Within DFT (r2SCAN), Y8PtP3Se4 (space group R-3m) is found to have a plasma frequency of 1.94 eV, a rms Fermi velocity of 2.43 ×10⁵ m/s, a resistivity times mean free path of 35.8 ×10⁻¹⁶ Ω m², a lowest plasma frequency of 1.91 eV, a highest plasma frequency of 2.01 eV and a resistivity times mean free path along best axis of 35.4 ×10⁻¹⁶ Ω m².